compound & symmetry & case & theory & remark & result & measured \\
\hline
CdLaSi & I41md & - & TASK & - & density of states within about 0.4 eV of the Fermi level 0.456 states/eV per atom & - \\
FeSrOSe & Cmc21 & - & r2SCAN & - & energy above hull 77 meV/atom; cohesive energy 4.78 eV/atom; density 4.74 g/cm³ & - \\
MgHo2Ge2 & P4/mbm & - & r2SCAN & - & colour CIELAB (L*) 75; colour CIELAB (a*) -2; colour CIELAB (b*) 1; colour CIELAB (C*) 2 & - \\
(151)-oriented Sn7Ni2Gd2Ca surface & Cmmm & - & RPBE & on (151), next to Ni & barrier to splitting gaseous H2 in RPBE 0.364 eV; transition-state energy for splitting H2 in RPBE 0.36 eV & - \\
InAu4Ba & C2/m & - & r2SCAN & - & volume 23.9 Å³ per atom & - \\
Ag2Sc2NpSe6 & C2/m & - & r2SCAN+rVV10 & - & electron mass (along b) 3.2 m_e; electron mass (at 3° from the normal to the bc plane) 6.1 m_e; electron mass (at 3° from c) 17 m_e & - \\
SnCoMg & P4/nmm & - & r2SCAN & - & elastic constant (C11) 138 GPa; elastic constant (C12) 16.8 GPa; elastic constant (C13) 40.5 GPa; elastic constant (C33) 135 GPa; elastic constant (C44) 15.0 GPa; elastic constant (C66) 45.8 GPa & - \\
Ti2MnO5 & C2/c & evaluated at temperature T = 300 K & r2SCAN+U & - & lattice thermal conductivity within one 100 nm grain (a) 4.0 W/(m K); lattice thermal conductivity within one 100 nm grain (b) 3.8 W/(m K); lattice thermal conductivity within one 100 nm grain (c) 4.8 W/(m K) & - \\
La3Y2ScTe6 & C2/m & - & r2SCAN+rVV10 & - & unscreened plasma energy of free electrons 4.42 eV; least unscreened plasma energy over polarisations 4.26 eV; lowest plasmon 15.12 eV; plasmonic quality −ε1/ε2 at 633 nm 0.25; sunlight absorbed by an opaque piece 49 %; daylight through a 10 nm film 75 % & - \\
scheelite-type LuVO4 & I41/a & Cl on O's site & HSE06 & - & transition level above valence band (+1/0) 2.50 eV; transition level below conduction band (+1/0) 1.67 eV & - \\
SrBa2Sb2 & P-3m1 & - & LDA & doubtful: the gap is so narrow that the bands may be crossed or inverted & computed band gap 0.10 eV & - \\
Cu2AcLiAs2 & P-3m1 & - & r2SCAN & - & formation energy -0.81 eV per atom & - \\
Ni5Ti4Sc & P4/mmm & - & r2SCAN & - & shear modulus 48.2 GPa; Young's modulus 131 GPa; Poisson ratio 0.36; density 6.32 g/cm³; hydrostatic bulk modulus 150 GPa; universal anisotropy index 0.30 & - \\
BiLi2SbS4 & P2/m & - & HSE06 & - & computed band gap 1.69 eV & - \\
HgGdCsSe3 & Cmcm & - & r2SCAN+rVV10 & - & elastic constant (C11) 62.3 GPa; elastic constant (C12) 16.8 GPa; elastic constant (C13) 11.6 GPa; elastic constant (C22) 35.4 GPa; elastic constant (C23) 11.6 GPa; elastic constant (C33) 81.7 GPa & - \\
monoclinic SiAs & C2/m & - & r2SCAN and r2SCAN+rVV10 & - & highest polar longitudinal frequency 509 cm-1 & - \\
Fm-3m NdN(100) on Fm-3m SrS(100) & - & - & r2SCAN+rVV10 & - & work of separation 0.53 J/m²; shortest distance across 3.01 Å; interface dipole 0.29 eV & - \\
Ba2CaBi2 & P-3m1 & - & r2SCAN+rVV10 & - & shear modulus 8.9 GPa; Young's modulus 24.2 GPa; Poisson ratio 0.35; density 5.73 g/cm³; hydrostatic bulk modulus 27.5 GPa; universal anisotropy index 4.0 & - \\
VSbO5 & C2/c & - & PET-OMAD-S (machine-learned potential) & without LO-TO splitting & highest zone-center phonon 919 cm⁻¹ & - \\
Th5AsS4 & Immm & - & r2SCAN & - & states at the Fermi level per eV per atom of its element (Th 6d) 0.68; states at the Fermi level per eV per atom of its element (Th 5f) 0.43; states at the Fermi level per eV per atom of its element (As 4s) 0.001; states at the Fermi level per eV per atom of its element (As 4p) 0.072; states at the Fermi level per eV per atom of its element (S 3p) 0.040 & - \\
SrCa5S6 & C2/m & at 600 K & r2SCAN & - & frequency below which heat is carried in 100 nm grains (50%) 93 cm-1; frequency below which heat is carried in 100 nm grains (90%) 191 cm-1 & - \\
Al2CaSiO6 & C2 & - & HSE06 & - & electronic permittivity 2.91; refractive index 1.71; birefringence 0.031; reflectance below the gap 0.068; electronic polarisability 9.79 Å³ per formula unit & Al2CaSiO6 (clinopyroxene, C2/c): refractive index 1.735 (at 589 nm, greatest principal value) \\
Mn3Tl2Te6 & C2/m & - & r2SCAN & - & volume 30.4 Å³ per atom & - \\
HfO2 covered by NiOs & - & - & r2SCAN with HSE06 band edges & a learned potential made the glass; doubtful & hole barrier 3.465 eV & - \\